Formula; Functional; Remark; Phonon entropy at 300 K [k_B per atom]; E_ZPE [meV per atom]
amorphous Zr0.5Hf0.25Y0.25O1.88; r2SCAN+rVV10; a learned potential made the glass; 2.38; 66.0
amorphous Se0.56Sb0.31S0.13; r2SCAN+rVV10; a learned potential made the glass; 5.20; 24.2
amorphous Co0.41B0.24Ta0.2Fe0.15; r²SCAN; a learned potential made the glass; 3.13; 49.5
amorphous Si0.8P0.2O2.1; r2SCAN+rVV10; a learned potential made the glass; 1.71; 106
amorphous Si0.52B0.48O1.76; r2SCAN+rVV10; "a learned potential made the glass; the cells have voids"; 1.66; 116
amorphous As0.38Se0.36Te0.26; r2SCAN+rVV10; a learned potential made the glass; 5.33; 23.6
amorphous O-Zr (33.3 at.% Zr, balance O); r2SCAN+rVV10; a learned potential made the glass; 2.24; 68.4
amorphous In84Sn16 oxide; r2SCAN+rVV10; a learned potential made the glass; 2.65; 61.2